interface of CdSe with ZnTe, coherently strained to (001)-oriented ZnTe / HSE06 with spin–orbit coupling / CBM of ZnTe relative to CdSe: 1.38 eV / VBM of CdSe relative to ZnTe: -0.768 eV / computed Eg(CdSe): 1.38 eV / computed Eg(ZnTe): 1.99 eV; vs measured: the interface of ZnTe with CdSe: conduction band offset = 1.35 eV (ZnTe's edge is the higher, film), valence band offset = 0.64 eV (in size)
interface of GaN with In0.1875Al0.5Ga0.3125N, coherently strained to (0001)-oriented GaN / HSE06 with spin–orbit coupling / CBM of In0.1875Al0.5Ga0.3125N relative to GaN: 0.0207 eV / computed Eg(GaN): 3.22 eV / computed Eg(In0.1875Al0.5Ga0.3125N): 3.37 eV